## MoSiC2 (No. 160)
r2SCAN+SOC results
enthalpy of formation: 0.22 eV per atom

## TiTa2Ru3 (No. 123)
r2SCAN+SOC results
enthalpy of formation: -0.52 eV per atom

## iron dioxide (No. 136), no spin
r²SCAN results
enthalpy of formation: -1.22 eV per atom

## CsAu3Te2 (No. 164)
WC results
enthalpy of formation: -0.32 eV per atom